Computed values

With r2SCAN, we obtain for FePd2Te2 in P21/m a cell volume V of 207.6 Å³, a number of formula units Z of 2 and a volume per atom of 20.76 Å³.
With PBEsol, we obtain for Sn4PbSi3 in R3m a unit cell volume (hexagonal axes) of 708.4 Å³ and a number of formula units Z of 3.
Calculations on AlInGa2N2As2 in Pm with rMS-RPBEl yield a volume of the unit cell (8 atoms) of 141.1 Å³.
Calculations on orthorhombic Mn1 Rh1 in Pmma with PBEsol yield a cell volume (Z = 2) of 49.64 Å³.
Calculations on orthorhombic Cu3 Ni1 in Pmmm with PBE yield a unit cell volume of 46.33 Å³, a number of formula units Z of 1 and a volume per atom of 11.58 Å³.
Calculations on hexagonal LiO in P6₃/mmc with PET-OMat-S+D3(BJ) (machine-learned potential) yield a unit cell volume of 62.62 Å³, a number of atoms in the cell of 8 and a volume per atom of 7.828 Å³.
Calculations on monoclinic S3 Se3 Zr2 in P2₁/m with r2SCAN yield a volume of the unit cell of 374.1 Å³, a number of formula units Z of 2 and a volume per atom of 23.38 Å³.
Calculations on CeNiGa in P-62m with r2SCAN yield a conventional cell volume of 161.5 Å³ and a number of formula units Z of 3.
Calculations on triclinic Bi7 Nb3 O18 in P1 with r2SCAN yield a volume of the unit cell (56 atoms) of 822.1 Å³.
Calculations on cubic Cr1 Cu3 Se4 in P4̄3m with MACE-MPA-0 (machine-learned potential) yield a cell volume V of 185.7 Å³ and a number of formula units Z of 1.
With PBE, we obtain for B20 CoSi in P213 a volume of the unit cell of 87.59 Å³ and a number of formula units Z of 4.
Calculations on monoclinic Cl4 Ta1 in C2/m with vdW-DF-cx yield a unit-cell volume of 499.4 Å³, a number of formula units Z of 4 and a volume per atom of 24.97 Å³.